compound; space group; method; remark; energy of formation [eV/atom]
Cs₁₂Cr₅O₁₆F₇; No. 166; r2SCAN+U; -; -2.35
Mg₂Cd; No. 225; LDA; -; 0.01
PuCr2B6; Immm; r²SCAN; -; -0.57
ZnThTeO₆; No. 33; HSE06; -; -2.10
KNaO; P4/nmm; r²SCAN; -; -1.26
ScZrGa₂; No. 109; PBE; -; -0.60
TlGaPAs; No. 160; r2SCAN+rVV10; doubtful: it includes the strain energy of another functional's geometry; -0.13
AgMgAlF₆; No. 129; r²SCAN; -; -3.21